Computed values

VGaO$_{3}$ (P2$_{1}$/m, no. 11); r2SCAN+U; maximum spin moment within an atomic sphere 1.55 μB
Cr$_{2}$ScYB$_{8}$ (P2/m, no. 10); DFT-r2SCAN; maximum spin moment within an atomic sphere 1.56 μB
IrPdBa$_{2}$O$_{6}$ (I4/m, no. 87); DFT-r2SCAN; maximum spin moment within an atomic sphere 1.02 μB
CrFe2B4 (Immm); DFT-r2SCAN; maximum spin moment within an atomic sphere 1.65 μB